First-principles data

monoclinic SnZrS2Se2 in C2/m, No. 12; r2SCAN+rVV10; unit cell volume (Z = 2): 298.5 Å³; volume per atom: 24.87 Å³
trigonal Ga5ScN6 in P3m1, No. 156; r²SCAN; volume of the unit cell: 142.4 Å³; number of formula units Z: 1